Calculated properties

| formula | space group | case | theory | remark | result |
|---|---|---|---|---|---|
| MnCo5 | P-62m | - | DFT (r2SCAN) | - | largest atomic moment 3.39 μB; magnetisation 2.16 T; size of the spin polarisation at Fermi level 60 %; lead of parallel spins over the best other order 34.8 meV per magnetic atom |
| cubic LaAlO3(110) on RuSi(110) | - | - | r2SCAN+rVV10 with HSE06 band edges | - | valence offset (film less substrate) -3.65 eV; conduction offset (film less substrate) 0.52 eV |
| molybdenum sesquioxide | P4/mbm | - | DFT (r2SCAN) | - | energy of formation -1.77 eV per atom |
| rutile SnO2 | P42/mnm | In on Sn's site next to Zn on Sn's site | hybrid DFT (HSE06) | the host may rearrange around In_Sn–Zn_Sn(-1) | binding energy (positive if they attract) (Fermi level at mid-gap) -0.10 eV |